DFT results

monoclinic Ba$_{2}$ZnSbAs (space group #11) | r²SCAN+rVV10 | nearest neighbours (Zn–As): 2.35 Å | nearest neighbours (Zn–Sb): 2.71 Å | nearest neighbours (Ba–As): 3.11 Å
monoclinic C$_{14}$S$_{4}$F$_{8}$ (space group #14) | r²SCAN+rVV10 | nearest neighbours (C–F): 1.33 Å | nearest neighbours (C–C): 1.34 Å | nearest neighbours (C–S): 1.75 Å